First-principles data

Q: What does DFT (r2SCAN) give for Co4Ir (space group I4/m, No. 87)?
A: The C16 is -40.6 GPa.

Task: estimate the r2SCAN+U result for CaVF5 (space group P21/c).
Answer: C44 34.3 GPa, C55 24.5 GPa, C66 67.7 GPa, C15 6.1 GPa, C25 9.4 GPa and C35 -16.7 GPa